1. In₃BP₂As₂ (space group Pmm2): DFT-PBEsol cell volume 180.3 Å³, number of formula units Z 1
2. PdRhTiMg (space group F4̄3m): DFT-r2SCAN cell volume (Z = 4) 240.8 Å³
3. SrAs (space group C2/m): DFT-PBEsol cell volume (16 atoms) 517.3 Å³
4. SbInSe₂Te (space group R3m): PBE+D3(BJ) cell volume (hexagonal axes) 412.0 Å³, number of formula units Z 3, volume per atom 27.46 Å³
5. WAl2 (space group Cmcm): DFT-r2SCAN cell volume (Z = 4) 180.0 Å³, volume per atom 15.00 Å³
6. ordered CdPbAs₁.₅P₀.₅ (space group C2): r2SCAN+rVV10 cell volume (16 atoms) 460.3 Å³, volume per atom 28.77 Å³
7. Zn₂La (space group P6/mmm): DFT-r2SCAN cell volume 68.58 Å³, number of formula units Z 1
8. Al₃RhSc₃Ge₂ (space group P6̄2m): DFT-r2SCAN cell volume (Z = 1) 156.0 Å³
9. Zr2Ti2NbN5 (space group Immm): DFT-PBEsol cell volume (20 atoms) 212.1 Å³, volume per atom 10.60 Å³
10. NiPd11Tl4H3 (space group P4mm): DFT-r2SCAN cell volume (Z = 1) 267.3 Å³
11. Hg₄CdSeTe₄ (space group R3̄m): DFT (LDA) cell volume (hexagonal axes) 774.6 Å³, number of formula units Z 3
12. Ga₃AlCa (space group I4̄m2): DFT-PBEsol cell volume (10 atoms) 195.6 Å³